First-principles data

## orthorhombic SnPb4S2Se3 (Imm2)
GGA-PBEsol results
remark: doubtful: differences from other cells or methods may come from unequal k-meshes, smearings or other settings
frequency of the highest optical mode at Γ in the computed cell: 198.8 cm-1